Simulation summary

r2SCAN+U run on Cu3Fe(PO4)4 [Pm] finished: heat of formation = -1.74 eV per atom
r2SCAN run on NiRhP [F-43m] finished: room-temperature resistivity = 10.8 μΩ·cm
r2SCAN+rVV10 run on IrLa₅S₄ [I4/mmm] finished: C11 = 123 GPa, C12 = 76.4 GPa, C13 = 41.3 GPa, C33 = 187 GPa, C44 = 29.9 GPa, C66 = 72.7 GPa
r2SCAN run on Ga₂CuNi₅ [Pbam] finished: Ni 3d partial density of states at the Fermi level per eV per Ni atom = 0.83, Cu 3d partial density of states at the Fermi level per eV per Cu atom = 0.18, Ga 4s partial density of states at the Fermi level per eV per Ga atom = 0.12, Ga 4p partial density of states at the Fermi level per eV per Ga atom = 0.14